Ba2 H2 S1 in P$\bar{3}$m1, trigonal | TPSS | m$_h$* (harmonic average over directions) 0.713 m₀
SrCaMgAsSb in Cmc21 | HLE16 | m$_h$* (harmonic average over directions) 0.730 m₀